Crystal	Space group	Theory	Result
VNiGe	P2₁/m	r2SCAN+rVV10	volume of the unit cell (6 atoms) 74.59 Å³
wurtzite indium monoantimonide	-	LDA	volume of the unit cell (Z = 2) 134.9 Å³; volume per atom 33.72 Å³
Mg3ZnSn2O8	R-3m	MACE-MPA-0 (machine-learned potential)	unit cell volume (hexagonal axes) 491.5 Å³; number of formula units Z 3
K5V10O27F	Pm	r2SCAN	volume of the unit cell (Z = 1) 664.4 Å³; volume per atom 15.45 Å³
hcp Mg	P63/mmc	LDA	unit cell volume (2 atoms) 43.02 Å³
YCuTe₂	P2/m	r2SCAN	conventional cell volume (Z = 2) 224.3 Å³
Fr3WAsSe3	Pnma	r2SCAN	unit-cell volume (Z = 4) 1336 Å³; volume per atom 41.76 Å³
Ca2UO5	P21/c	PBEsol	unit-cell volume 458.9 Å³; number of atoms in the cell 32; volume per atom 14.34 Å³